Calculated properties

crystal  symmetry  method  result
rhombohedral AsPS$_3$  R3m  HSE06  calculated lowest direct bandgap 1.22 eV
orthorhombic K$_2$CuMnF$_6$  Fmmm  r²SCAN+U  volumetric mass density 3.72 g cm⁻³; energy above the convex hull of competing phases 2 meV atom⁻¹
rhombohedral PbPdCl$_6$  R$\bar{3}$m  r²SCAN+rVV10  volumetric mass density 4.24 g cm⁻³; energy above the convex hull of competing phases 67 meV atom⁻¹; cohesive energy per atom 2.80 eV atom⁻¹
TaWCN  Cm  PBEsol  calculated E$_g$ 0.00 eV